Simulation summary

Q: What does r²SCAN+rVV10 give for a-Si$_{0.78}$Al$_{0.22}$O$_{0.582}$N$_{0.872}$ (remark: a learned potential made the glass; this method failed its lab check; its conductivities tend to be low)?
A: The Allen-Feldman thermal conductivity (100 K) is 0.484 W/(m K), the Allen-Feldman thermal conductivity (150 K) is 0.767 W/(m K), the Allen-Feldman thermal conductivity (200 K) is 0.983 W/(m K), the Allen-Feldman thermal conductivity (250 K) is 1.14 W/(m K), the Allen-Feldman thermal conductivity (400 K) is 1.43 W/(m K) and the Allen-Feldman thermal conductivity (500 K) is 1.53 W/(m K).

Task: estimate the r²SCAN result for Ag$_3$Be$_8$Ga$_2$AlO$_{14}$ (No. 164).
Answer: calculated band gap 1.5 eV

Task: estimate the PBEsol+DMFT at 600 K with a fixed double counting, paramagnetic result for LiY$_{12}$Co$_6$ (No. 204).
Answer: paramagnet's gap by DMFT 0.0 eV, mass enhancement by DMFT 1.11, electronic heat capacity coefficient γ by DMFT, per formula unit 61.0 mJ/(mol K²), largest instantaneous local moment along one axis by DMFT 1.42 μB and paramagnet's largest lasting local moment along one axis by DMFT 0.13 μB

Q: What does r²SCAN+rVV10 give for carbon dioxide (CO$_2$) (No. 166)?
A: The hole self-trapping energy is 0.19 eV and the depth of the self-trapped hole's level is 1.01 eV.